Calculated properties

Within DFT (r2SCAN), AlPtV6 (space group No. 200) is found to have an elastic modulus c11 of 352 GPa and an elastic modulus c44 of 86.7 GPa.

clinopyroxene magnesium metagermanate was studied in DFT (r2SCAN), where its modulus of rigidity equals 74.1 GPa, its tensile modulus equals 186 GPa, its ν equals 0.26, its mass per unit volume equals 4.43 g/cm^3, its K equals 124 GPa and its elastic anisotropy (universal index) equals 0.46. In the lab, MgGeO3 (C2/c) shows a bulk modulus of 131 GPa (high-clinoenstatite, elastic wave velocity). In the lab, MgGeO3 (ilmenite, R-3) shows a density of 4.97 g/cm³.

Within r2SCAN with HSE06 band edges, an O-site vacancy (VO) in ClDyMoO4 (space group No. 12) (Wyckoff position 4i (0.46, 0, 0.2), at the chemical potential limit that most favours the defect) (remark: further charges may be stable) is found to have a defect formation energy E^f for a mid-gap Fermi level of 1.12 eV.

ScGaS3 (space group Pnma) (at 300 K) was studied in DFT (r2SCAN), where its median group velocity v_g of the heat carriers in the direction of maximum thermal conductivity equals 2.2 km/s and its median lifetime of heat-carrying phonons along the direction of highest thermal conductivity equals 25 ps.

Within DFT (r2SCAN), InLa3Mg3Pt2 (space group No. 189) is found to have an EFG tensor eigenvalue V_zz for La of -10.9 ×10²¹ V/m², a size of the La NMR quadrupolar coupling C_Q of 54.4 MHz, a highest ν_NQR(La) of 11.6 MHz and an EFG tensor eigenvalue V_zz for Mg of -0.20 ×10²¹ V/m².

O6Pa2Th (space group No. 164) was studied in DFT (r2SCAN), where its total magnetic moment per atom equals 0.22 Bohr magnetons per atom.

Within r2SCAN+rVV10, CsLiPaS3 (space group No. 63) is found to have a Pa spin moment magnitude (with SOC) of 0.85 Bohr magnetons.

Al2In4Sr3 (space group No. 8) was studied in DFT (r2SCAN), where its DOS at the Fermi level equals 0.26 per eV per atom.